{"compound": "MoW2Se3Te3", "space_group": "P3m1", "system": "at 4 GPa", "method": "PBEsol+DMFT", "electronic heat capacity coefficient γ [mJ/(mol K²)]": 5.922}